{"formula": "ordered Cd0.25Mg0.75S", "sg": "R-3m, no. 166", "xc": "PET-OMAD-S (machine-learned potential)", "conventional cell volume (hexagonal axes, 24 atoms) [Å³]": 431.7}